DFT (r2SCAN) run on ThCr2Si2-type TlCo2Se2 (I4/mmm) finished: nearest neighbours (Co–Se) = 2.43 Å, nearest neighbours (Tl–Se) = 3.43 Å
DFT (r2SCAN) run on Nb3VW4 (P4/mmm, tetragonal) finished: interband ε2 (0.5 eV) = 49, interband ε2 (0.75 eV) = 29, interband ε2 (1 eV) = 26, interband ε2 (1.25 eV) = 25, interband ε2 (1.5 eV) = 26, interband ε2 (2 eV) = 21
r2SCAN+DMFT at 600 K, paramagnetic run on MgVN2 (R-3m, rhombohedral), double counting: following, bands: r2scan, kelvin: 600 finished: paramagnet's gap by DMFT = 0.0 eV, mass enhancement by DMFT = 1.41, electronic heat capacity coefficient γ by DMFT, per formula unit = 8.5 mJ/(mol K²), paramagnet's largest lasting local moment along one axis by DMFT = 0.33 μB, largest instantaneous local moment along one axis by DMFT = 1.64 μB
DFT (PBEsol) run on NaAlSi (P63/mmc, hexagonal) finished: lowest optical phonon at the zone centre (negative if imaginary) = 77.62 cm⁻¹, mean lattice thermal conductivity at 300 K = 3.602 W/(m K), lattice thermal conductivity across the c axis at 300 K = 4.756 W/(m K), mean lattice thermal conductivity at 300 K with a single isotope of each element = 3.623 W/(m K)
r2SCAN+rVV10 run on RbPdPuTe3 (P21/m) finished: quadrupole coupling size (Pd) = 150 MHz, highest NQR line (Pd) = 40.7 MHz
r2SCAN with HSE06 band edges run on SrMg2S3 (P-3m1, trigonal), Mg_Sr center finished: transition level above valence band (+2/+1) = 0.25 eV, transition level below conduction band (+2/+1) = 3.29 eV, transition level above valence band (+1/0) = 0.31 eV, transition level below conduction band (+1/0) = 3.22 eV
LDA+SOC run on ZrMoSe3Te (P3m1, trigonal), P = 4 GPa finished: density of states within about 0.2 eV of the Fermi level = 0.513 states/eV per atom
rev-vdW-DF2 run on ZnAs2F12 (P-1, triclinic) finished: mean electron effective mass = 0.78 m_e
DFT (r2SCAN) run on Ba3HfRu2O9 (P63/mmc) finished: field gradient Vzz (Hf) = 2.98 ×10²¹ V/m², field gradient's asymmetry (Hf) = 0.01, quadrupole coupling size (Hf) = 243 MHz, highest NQR line (Hf) = 52.0 MHz, field gradient Vzz (Ru) = 10.0 ×10²¹ V/m², field gradient's asymmetry (Ru) = 0.03
DFT (r2SCAN) run on LaAu3Al2 (Cmcm, orthorhombic) finished: interband ε2 (0.5 eV) = 55, interband ε2 (0.75 eV) = 36, interband ε2 (1 eV) = 35, interband ε2 (1.25 eV) = 30, interband ε2 (1.5 eV) = 23, interband ε2 (2 eV) = 19
optPBE-vdW run on Y2Fe2In (Cmmm, orthorhombic) finished: volume = 21.0 Å³/atom
r2SCAN+rVV10 run on Fr4H3F (Pm-3m) finished: energy above hull = 5 meV/atom, density = 6.11 g/cm³, formation energy with spin-orbit coupling = -0.877 eV/atom